DFT results

DFT-r2SCAN predicts that CdPb4Te5 [I4/m] (remark: doubtful: the gap is so narrow that the bands may be inverted) has an electron effective mass of 0.17 m_e.
r2SCAN+rVV10 with HSE06 band edges gives O on P's site in black P [Cmce] (in the growth that favours it most) an E_form (EF at midgap) of 2.07 eV.
DFT-PBEsol predicts that LuCd2SbO6 [C2/m] (remark: doubtful) has a harmonic mean of the directional hole effective masses of 2.198 m_e.
r2SCAN+rVV10 gives SnGa2CdAs4 (110) [I-42m] (a half layer of Ga2As2 termination above CdSnAs2) an azimuthally averaged tensile surface stress of 1.2 N/m.